Calculated properties

## Cu2GaAlO4 in P-6m2
DFT (PBEsol) results
elastic stiffness coefficient c33: 538.7 GPa
elastic stiffness coefficient c44: 34.90 GPa
polycrystalline Poisson's ratio ν (Hill average): 0.320
v_L (polycrystal): 6.860 km/s
polycrystalline transverse sound velocity: 3.532 km/s
Debye temperature Θ_D from the average sound velocity: 539.5 K

## HfPd2O6 in P-31m
r2SCAN meta-GGA results
elastic stiffness coefficient c33: 249.8 GPa
elastic stiffness coefficient c44: 145.3 GPa
polycrystalline Poisson's ratio ν (Hill average): 0.307
v_L (polycrystal): 6.689 km/s
polycrystalline transverse sound velocity: 3.532 km/s
Debye temperature Θ_D from the average sound velocity: 526.5 K

## SrAsH in R3m
DFT (PBEsol) results
elastic stiffness coefficient c33: 56.68 GPa
elastic stiffness coefficient c44: 29.99 GPa
polycrystalline Poisson's ratio ν (Hill average): 0.252
v_L (polycrystal): 3.964 km/s
polycrystalline transverse sound velocity: 2.283 km/s
Debye temperature Θ_D from the average sound velocity: 271.7 K

## layered LiCoO2 in R-3m
B3LYP results
elastic stiffness coefficient c33: 242 GPa
elastic stiffness coefficient c44: 51.9 GPa
elastic stiffness coefficient c66: 149 GPa

## K2Mg2PBi in P4mm
DFT (PBEsol) results
elastic stiffness coefficient c33: 38.25 GPa
elastic stiffness coefficient c44: 12.93 GPa
polycrystalline Poisson's ratio ν (Hill average): 0.224
v_L (polycrystal): 3.705 km/s
polycrystalline transverse sound velocity: 2.210 km/s
Debye temperature Θ_D from the average sound velocity: 238.0 K

## Ti2Si3C5 in P3m1
DFT (PBEsol) results
elastic stiffness coefficient c33: 358.4 GPa
elastic stiffness coefficient c44: 55.46 GPa
polycrystalline Poisson's ratio ν (Hill average): 0.302
v_L (polycrystal): 9.481 km/s
polycrystalline transverse sound velocity: 5.049 km/s
Debye temperature Θ_D from the average sound velocity: 748.1 K

## ScF3 in Pm-3m
r2SCAN meta-GGA results
elastic stiffness coefficient c33: 272 GPa
elastic stiffness coefficient c44: 19.3 GPa
elastic stiffness coefficient c66: 19.3 GPa

## PtNi2Ge4 in R-3m
DFT (PBEsol) results
elastic stiffness coefficient c33: 284.0 GPa
elastic stiffness coefficient c44: 60.54 GPa
polycrystalline Poisson's ratio ν (Hill average): 0.331
v_L (polycrystal): 4.746 km/s
polycrystalline transverse sound velocity: 2.385 km/s
Debye temperature Θ_D from the average sound velocity: 321.8 K

## CaLaCo4Ge4 in P4/mmm
r2SCAN meta-GGA results
elastic stiffness coefficient c33: 139.0 GPa
elastic stiffness coefficient c44: 79.74 GPa
polycrystalline Poisson's ratio ν (Hill average): 0.243
v_L (polycrystal): 5.332 km/s
polycrystalline transverse sound velocity: 3.108 km/s
Debye temperature Θ_D from the average sound velocity: 403.2 K

## sinoite (disilicon dinitride oxide)
r2SCAN meta-GGA results
elastic stiffness coefficient c33: 338 GPa
elastic stiffness coefficient c44: 144 GPa
elastic stiffness coefficient c66: 79.4 GPa

## huntite-type gadolinium iron borate
revPBE+D3 results
remark: D3 may have made this false
elastic stiffness coefficient c33: 186 GPa
elastic stiffness coefficient c44: 39.0 GPa
elastic stiffness coefficient c66: 60.4 GPa

## chalcopyrite cadmium tin arsenide
LAK results
elastic stiffness coefficient c33: 69.6 GPa
elastic stiffness coefficient c44: 34.8 GPa
elastic stiffness coefficient c66: 34.0 GPa

## Cd3SnSeTe3 in P4/mmm
DFT (PBEsol) results
elastic stiffness coefficient c33: 113.6 GPa
elastic stiffness coefficient c44: 20.14 GPa
polycrystalline Poisson's ratio ν (Hill average): 0.310
v_L (polycrystal): 3.510 km/s
polycrystalline transverse sound velocity: 1.842 km/s
Debye temperature Θ_D from the average sound velocity: 204.9 K

## spessartine (Mn3Al2Si3O12)
MS2 results
elastic stiffness coefficient c33: 302 GPa
elastic stiffness coefficient c44: 88.8 GPa
elastic stiffness coefficient c66: 88.8 GPa
lab value: C44 95.2 GPa (spessartite, garnet, single crystal, 298 K, 95 mol% spessartite)

## Y3CuZn2 in P-3m1
DFT (PBEsol) results
elastic stiffness coefficient c33: 124.5 GPa
elastic stiffness coefficient c44: 31.10 GPa
direction-averaged Drude plasma frequency: 3.144 eV
ħω_p,ab: 3.349 eV
c-axis Drude plasma frequency: 2.686 eV
orientationally averaged ρλ figure of merit: 17.44 10⁻¹⁶ Ω m²